orthorhombic Al3 As1 B1 P3 (Pmm2) (ε_biax = +1% in the (001) plane) was studied in MS2, where its calculated min. direct gap equals 1.209 eV. Se on As's site in As2Se3 (P-1) (site 2i at 0.39 0.69 0.67) was studied in r²SCAN+rVV10 with HSE06 band edges, where its acceptor ionization energy (−/0) equals 0.87 eV and its charge-state transition level (−/0) under the CBM equals 1.03 eV. Within r²SCAN, triclinic Ba2 H2 O34 Pd1 S10 (P1̄) is found to have a minimum H–O interatomic distance of 1.01 Å, a minimum S–O interatomic distance of 1.42 Å, a minimum Pd–O interatomic distance of 2.02 Å and a minimum Ba–O interatomic distance of 2.73 Å. tetragonal Be1 Cu2 Sn1 Te4 (I4̄) was studied in r²SCAN+rVV10 shifted to the HSE06 gap, where its n(E ⊥ c) at 589 nm equals 2.97 and its refractive index along the c axis at 589 nm equals 2.88. Within r²SCAN+U shifted to the HSE06 gap, orthorhombic Bi1 Mn2 O6 P1 (Pnma) is found to have a n (E ∥ a, λ = 589 nm) of 1.91, a refractive index for 589 nm light polarised parallel to the b-axis of 1.98 and a refractive index along the c axis at 589 nm of 1.97. The (110) surface of Ti2NbCN2 (I4/mmm) (8.6 Å film) was studied in r²SCAN+D3(BJ)-ATM, where its E_vac − EF equals 3.08 eV. Within r²SCAN, trigonal O9 Rh2 Sr4 Ti1 (P321) is found to have a G of 56.8 GPa, an E of 147 GPa, a Poisson ratio of 0.29, a density ρ of 5.78 g/cm^3, a bulk modulus of 115 GPa and an AU of 0.29. trigonal Cs1 Cu1 H6 Ni1 (P312) was studied in HSE06, where its calculated Eg equals 1.53 eV. Within r²SCAN+rVV10, a LiF(100)/KDyS₂(101̄4) stack is found to have an interfacial work of separation of 0.459 J m⁻², a shortest nearest-neighbor distance across the interface of 2.38 Å and an interfacial dipole of -0.796 eV. tetragonal Bi4 Cu1 Rh3 Sr2 (P4̄m2) was studied in r²SCAN+rVV10, where its density ρ equals 9.60 g/cm^3. triclinic C2 Cl9 Pr5 (P1̄) was studied in r²SCAN, where its B/G equals 2.11, its longitudinal wave speed cL equals 3.77 km s⁻¹, its sound velocity vT (shear mode) equals 2.03 km s⁻¹, its average sound velocity equals 2.27 km s⁻¹, its Debye temperature θD equals 233 K and its minimal lattice thermal conductivity (k_min) equals 0.52 W m-1 K-1. Within r²SCAN, the (210) surface of ZrCoGe (Pnma) is found to have an E_vac − EF of 4.17 eV.